First-principles data

Task: estimate the PBE+D3 result for rhombohedral AlGaIn2O6 [No. 146].
Answer: unit-cell volume (hexagonal axes) 335.4 Å³ and number of formula units Z 3

Task: estimate the PBEsol result for CsYF4 [R-3m].
Answer: conventional cell volume (hexagonal axes, 18 atoms) 323.4 Å³